First-principles data

ordered Ba$_{0.25}$Sr$_{0.75}$Si$_2$ in P-3m1, #164 by DFT (LDA) -> volume of the unit cell 274.1 Å³, number of atoms in the cell 12
SrBePH in P3m1, #156 by HSEsol -> unit cell volume (4 atoms) 59.13 Å³
lanthanum phosphate in I4$_1$/a, #88 by DFT-PBEsol -> unit cell volume 292.5 Å³, number of atoms in the cell 24
NbReO$_6$ in P2$_1$/m, #11 by r2SCAN+rVV10 -> unit cell volume 213.0 Å³, number of atoms in the cell 16
Zr2WGe2Si4 in C222 by PET-MAD-S 1.6 (machine-learned potential) -> unit-cell volume (Z = 2) 285.2 Å³
Rh6TiAl in Pmm2 by DFT-PBEsol -> cell volume V 110.3 Å³, number of formula units Z 1
ZnBe$_3$O$_4$ in I-42m, #121 by DFT-r2SCAN -> unit-cell volume (Z = 2) 126.7 Å³, volume per atom 7.920 Å³
Tl$_2$Ti$_5$O$_{11}$ in C2/m, #12 by r2SCAN+U+rVV10 -> unit cell volume 914.4 Å³, number of formula units Z 4
PbCu$_2$SiTe$_4$ in I222, #23 by PET-OMat-S (machine-learned potential) -> cell volume V (Z = 2) 459.3 Å³, volume per atom 28.70 Å³
ordered Ba$_{0.5}$Ca$_{0.5}$ZnPb in P-3m1, #164 by HSEsol -> volume of the unit cell (6 atoms) 165.9 Å³, volume per atom 27.65 Å³
Ca$_2$Rh$_2$In$_3$Sn in Cm, #8 by DFT-r2SCAN -> unit cell volume (Z = 2) 355.5 Å³
Rb$_4$HCl$_3$ in Cmmm, #65 by r2SCAN+rVV10 -> cell volume 535.4 Å³, number of atoms in the cell 16, volume per atom 33.46 Å³